Simulation summary

compound; symmetry; functional; result
GaSnON; Pca21; r2SCAN+rVV10; "⟨V_Bader⟩(Ga) 9.1 Å^3; ⟨V_Bader⟩(Sn) 25.5 Å^3; ⟨V_Bader⟩(O) 14.3 Å^3; ⟨V_Bader⟩(N) 13.6 Å^3"
Ba6IrTe2I3; C2/m; r2SCAN+rVV10; "⟨V_Bader⟩(Ba) 30.7 Å^3; ⟨V_Bader⟩(Ir) 47.4 Å^3; ⟨V_Bader⟩(Te) 54.8 Å^3; ⟨V_Bader⟩(I) 54.9 Å^3"